Calculated properties

| crystal | symmetry | method | result |
|---|---|---|---|
| Y2ZnSn | P2_1/m | r²SCAN+D3(BJ)-ATM | unit cell volume (8 atoms) 204.0 Å³; volume per atom 25.50 Å³ |
| double perovskite Ca2TiSiO6 | - | DFT-PBE | unit cell volume (40 atoms) 419.2 Å³ |
| BaV6O11 | P63/mmc | vdW-DF-cx | cell volume V 371.5 Å³; number of formula units Z 2; volume per atom 10.32 Å³ |
| MgMnZnN3 | Cc | DFT-PBE | unit cell volume (Z = 4) 282.6 Å³; volume per atom 11.77 Å³ |
| CsVMo2O8 | P-3m1 | DFT-PBEsol | conventional cell volume (12 atoms) 220.9 Å³ |
| NbV6W2 | P-3m1 | DFT-r2SCAN | cell volume V 130.6 Å³; number of atoms in the cell 9 |
| Li2SO4·H2O | P2_1 | DFT-r2SCAN | volume of the unit cell 204.6 Å³; number of formula units Z 2 |
| Sc2TiAl9 | P4/mmm | DFT-r2SCAN | cell volume (12 atoms) 198.0 Å³ |
| cubic perovskite YRh3B | - | DFT-PBEsol | unit-cell volume (5 atoms) 71.51 Å³ |
| AgSb | P4/mmm | PET-OMat-S (machine-learned potential) | cell volume V (Z = 1) 46.11 Å³ |
| antiperovskite lithium oxide bromide | Pm-3m | PET-OMAD-S+D3(BJ) (machine-learned potential) | unit cell volume (Z = 1) 57.85 Å³; volume per atom 11.57 Å³ |
| Cd8SeS3Te4 | P3m1 | DFT-PBEsol | unit cell volume 476.2 Å³; number of atoms in the cell 16 |